{"formula": "Ca3Mg2Pd3 intermetallic", "sg": "P63/mcm", "xc": "r2SCAN", "unscreened plasma frequency [eV]": 3.36, "RMS Fermi velocity [×10⁵ m/s]": 4.75, "ρ_0λ product [×10⁻¹⁶ Ω m²]": 22.5, "min. plasma freq. [eV]": 3.13, "largest principal plasma frequency [eV]": 3.78, "best-axis ρλ [×10⁻¹⁶ Ω m²]": 17.8}